## Nb₄VSn₂ (R3̄m)
r²SCAN results
average partial charge on niobium by Bader partitioning: 0.24 e
average partial charge on vanadium by Bader partitioning: 0.58 e
average partial charge on tin by Bader partitioning: -0.77 e

## Bi2Fe2Ga2O9 (Pbam)
r2SCAN+U results
energy offset ΔE to the next same-spin valence band: 0.37 eV

## TiGeSi (C2/c)
r²SCAN results
formation energy from the elements: -0.4 eV per atom

## Cs4ZrO4 (P21/c), at 300 K
r2SCAN+rVV10 results
cubic-to-harmonic force ratio in percent at classical thermal displacements: 21
four-phonon scattering as a percentage of all scattering of heat-carrying phonons: 17
Wigner coherence term as a percentage of total κL: 46

## C₁₂H₁₀Cd₂N₁₆ (P1̄)
r2SCAN+rVV10 results
average partial charge on cadmium by Bader partitioning: 1.30 e
average partial charge on carbon by Bader partitioning: 0.30 e
average partial charge on nitrogen by Bader partitioning: -0.45 e
average partial charge on hydrogen by Bader partitioning: 0.10 e

## Ti₀.₆₄W₀.₀₆B₀.₃ metallic glass
r²SCAN results
remark: a learned potential made the glass; this method failed its lab check
combined electronic and vibrational thermal conductivity at 100 K: 1.66 W/m-K
combined electronic and vibrational thermal conductivity at 150 K: 2.37 W/m-K
combined electronic and vibrational thermal conductivity at 200 K: 3.02 W/m-K
combined electronic and vibrational thermal conductivity at 250 K: 3.64 W/m-K
combined electronic and vibrational thermal conductivity at 400 K: 5.46 W/m-K
combined electronic and vibrational thermal conductivity at 500 K: 6.68 W/m-K

## BaPbGeS₄ (P2₁/m)
r2SCAN+rVV10 results
average partial charge on barium by Bader partitioning: 1.53 e
average partial charge on lead by Bader partitioning: 1.14 e
average partial charge on germanium by Bader partitioning: 1.42 e
average partial charge on sulfur by Bader partitioning: -1.02 e

## CdZn₃Se₃Te (R3m)
mBEEF results
electron effective mass: 0.12 mₑ